Simulation summary

Within LDA, Hf₂NbSnS₈ (space group P2/m, monoclinic) is found to have a DOS within ~0.4 eV of E_F of 0.273 states/eV per atom.
Within r2SCAN, the 99Ru Mössbauer effect in NiRuP₆ (space group C2/m, monoclinic) is found to have a Ru isomer shift δ (vs. Ru metal) of -0.11 mm/s, an e²qQ for Ru of -0.08 mm/s, an EFG V_zz (Ru) of -1.09 ×10²¹ V/m² and an asymmetry parameter η of the Ru EFG tensor of 0.09.
The 193Ir Mössbauer effect in La₂Ir₃PtSb₄ (space group P4̄m2, tetragonal) was studied in r2SCAN, where its mean isomer shift δ with respect to metallic iridium equals -0.38 mm/s.
Within r2SCAN+rVV10, Tl₃Ce₂MnS₆ (space group C2/m, monoclinic) is found to have a N(E_F) with SOC of 0.93 per eV per atom.
CuC₄N₂H₄Cl₂ (space group C2/m, monoclinic) was studied in r2SCAN+rVV10, where its Λ_50 at 300 K (phonon BTE, r2SCAN) equals 9.1 nm and its 4-phonon to total scattering rate ratio for heat-carrying modes (phonon BTE, r2SCAN, 300 K) equals 29.2 %.
Within r2SCAN+rVV10 shifted to the HSE06 gap, C₈H₂₂I₆N₂ (space group P1̄, triclinic) is found to have a calculated onset–gap separation (E_onset − E_gap) of 0.05 eV, a direct optical absorption onset E_onset at 10 μm⁻¹ of 2.34 eV, an absorption coefficient at 589 nm from direct transitions of 0.00 per μm and an ideal solar cell efficiency for a 0.5 μm thick absorber with direct absorption only of 16.2 %.
Within MACE-MPA-0 (machine-learned potential), VAu₂ (space group P6/mmm, hexagonal) (remark: not the ground state) is found to have an enthalpy of formation of 0.2 eV per atom.
Within r2SCAN+D3(BJ), Zn2F3I (space group Cm) is found to have a V/N of 22 Å^3/atom.